Computed values

1. GaSi2P (Pmm2): r2SCAN mean effective mass m* of the heavier charge carrier 0.39 m_e
2. BiTlGe2Se6 (P1, triclinic): r2SCAN clamped-ion dielectric permittivity ε(∞) 8.56
3. strontium zinc antimonide SrZn2Sb2 (P-3m1, trigonal): r2SCAN enthalpy of formation -0.61 eV per atom
4. bct In: LDA+SOC electronic density of states near the Fermi level (within about 0.2 eV) 0.431 states/eV per atom, mean Fermi velocity ⟨v_F⟩ 14.88 10⁵ m/s